{"compound": "Ca2Zn3Ga4Sn", "space_group": "P-4m2", "method": "r2SCAN meta-GGA", "mean Bader basin volume (Ca) [Å³]": 14.8, "mean Bader basin volume (Zn) [Å³]": 18.9, "mean Bader basin volume (Ga) [Å³]": 21.9, "mean Bader basin volume (Sn) [Å³]": 26.1}
{"compound": "SrPoO3·H2O", "space_group": "P21/c", "method": "r2SCAN+rVV10", "mean Bader basin volume (Sr) [Å³]": 17.1, "mean Bader basin volume (Po) [Å³]": 20.9, "mean Bader basin volume (O) [Å³]": 16.7, "mean Bader basin volume (H) [Å³]": 1.4}
{"compound": "CsCl-type thallium chloride", "method": "r2SCAN+rVV10", "mean Bader basin volume (Tl) [Å³]": 27.3, "mean Bader basin volume (Cl) [Å³]": 27.3}
{"compound": "Hf4BSe5", "space_group": "C2/m", "method": "r2SCAN meta-GGA", "mean Bader basin volume (Hf) [Å³]": 13.3, "mean Bader basin volume (B) [Å³]": 18.2, "mean Bader basin volume (Se) [Å³]": 28.6}
{"compound": "La2Sb", "space_group": "I4/mmm", "method": "r2SCAN+rVV10", "mean Bader basin volume (La) [Å³]": 27.9, "mean Bader basin volume (Sb) [Å³]": 41.6}
{"compound": "TiVIn2", "space_group": "P4/mmm", "method": "r2SCAN meta-GGA", "mean Bader basin volume (Ti) [Å³]": 14.0, "mean Bader basin volume (V) [Å³]": 14.5, "mean Bader basin volume (In) [Å³]": 23.4}
{"compound": "Mn3FeS4", "space_group": "P-43m", "method": "r2SCAN meta-GGA", "mean Bader basin volume (Mn) [Å³]": 13.6, "mean Bader basin volume (Fe) [Å³]": 11.8, "mean Bader basin volume (S) [Å³]": 31.0}
{"compound": "tristrontium magnesium disilicate (Sr3MgSi2O8)", "space_group": "C2/c", "method": "r2SCAN meta-GGA", "mean Bader basin volume (Sr) [Å³]": 16.2, "mean Bader basin volume (Mg) [Å³]": 4.6, "mean Bader basin volume (Si) [Å³]": 2.8, "mean Bader basin volume (O) [Å³]": 15.0}
{"compound": "ZrTi2NiPd3As4", "space_group": "Pm", "method": "r2SCAN meta-GGA", "mean Bader basin volume (Zr) [Å³]": 13.5, "mean Bader basin volume (Ti) [Å³]": 10.7, "mean Bader basin volume (Ni) [Å³]": 13.3, "mean Bader basin volume (Pd) [Å³]": 17.6, "mean Bader basin volume (As) [Å³]": 20.5}
{"compound": "BaZrSe2S", "space_group": "P4/mmm", "method": "r2SCAN+rVV10", "mean Bader basin volume (Ba) [Å³]": 29.0, "mean Bader basin volume (Zr) [Å³]": 12.5, "mean Bader basin volume (Se) [Å³]": 33.3, "mean Bader basin volume (S) [Å³]": 29.6}
{"compound": "Sc2Mn4Si5", "space_group": "Ibam", "method": "r2SCAN meta-GGA", "mean Bader basin volume (Sc) [Å³]": 10.1, "mean Bader basin volume (Mn) [Å³]": 11.9, "mean Bader basin volume (Si) [Å³]": 16.9}
{"compound": "ZnIn6Ga3", "space_group": "P21/c", "method": "r2SCAN meta-GGA", "mean Bader basin volume (Zn) [Å³]": 17.5, "mean Bader basin volume (In) [Å³]": 25.1, "mean Bader basin volume (Ga) [Å³]": 21.4}
{"compound": "Cs4YNp3S8", "space_group": "R-3m", "method": "r2SCAN+rVV10", "mean Bader basin volume (Cs) [Å³]": 36.0, "mean Bader basin volume (Y) [Å³]": 15.0, "mean Bader basin volume (Np) [Å³]": 21.4, "mean Bader basin volume (S) [Å³]": 32.0}
{"compound": "ZrCoIrSn", "space_group": "F-43m", "method": "r2SCAN meta-GGA", "mean Bader basin volume (Zr) [Å³]": 12.8, "mean Bader basin volume (Co) [Å³]": 13.6, "mean Bader basin volume (Ir) [Å³]": 22.7, "mean Bader basin volume (Sn) [Å³]": 17.5}
{"compound": "PdZnInGa", "space_group": "Cm", "method": "r2SCAN meta-GGA", "mean Bader basin volume (Pd) [Å³]": 19.4, "mean Bader basin volume (Zn) [Å³]": 14.7, "mean Bader basin volume (In) [Å³]": 19.7, "mean Bader basin volume (Ga) [Å³]": 17.2}
{"compound": "Ca2PmTaO6", "space_group": "Pc", "method": "r2SCAN meta-GGA", "mean Bader basin volume (Ca) [Å³]": 11.6, "mean Bader basin volume (Pm) [Å³]": 15.9, "mean Bader basin volume (Ta) [Å³]": 8.9, "mean Bader basin volume (O) [Å³]": 14.2}